Boltzmann equation in PET-MAD, on a structure that the potential relaxed and DFT didn't, with Hf's mass set to 47.9 gives trigonal HfMo<sub>3</sub>O<sub>8</sub> (P3m1) (temperature: 300, mass of: Hf, mass: 47.9) an average lattice thermal conductivity at 300 K from the Boltzmann transport equation (machine-learned potential, mass of one element changed) of 14.27 W m⁻¹ K⁻¹, a κ<sub>L</sub> along the highest-κ<sub>L</sub> direction with one element's mass modified (BTE, MLIP, 300 K) of 16.05 W m⁻¹ K⁻¹, a lattice thermal conductivity along the least conductive direction at 300 K (BTE, machine-learned potential, atomic mass of one element changed) of 10.72 W m⁻¹ K⁻¹, a κ<sub>lat</sub> anisotropy (max/min) at 300 K from the phonon BTE using an ML potential, with mass substitution on one element of 1.50, an average isotopically pure lattice thermal conductivity at 300 K (BTE, machine-learning potential, atomic mass of one element changed) of 14.65 W m⁻¹ K⁻¹ and an average phonon linewidth-to-frequency ratio at 300 K from the Boltzmann transport equation using a machine-learned potential with the mass of one element altered of 1.15 %.